Computed values

Formula	Symmetry	Method	Remark	Result
Be2SeTe	I-42d	DFT-HSE06	-	calculated energy band gap 2.9 eV
MgTiIrIn	F-43m	DFT-PBEsol	without LO-TO splitting	ω_max(Γ) 312 cm^-1
Zr2RuO6	P42/mnm	DFT-r2SCAN	-	volumetric mass density 5.75 g cm⁻³; ΔE vs. competing phases 135 meV per atom; cohesive energy 6.62 eV per atom
CaAu2Zn2Ga2	R-3m	DFT-r2SCAN	-	shear modulus G 18.6 GPa; Young's modulus E 51.6 GPa; Poisson's ratio σ 0.38; volumetric mass density 8.69 g cm⁻³; bulk modulus B 67.0 GPa; universal elastic anisotropy index 3.5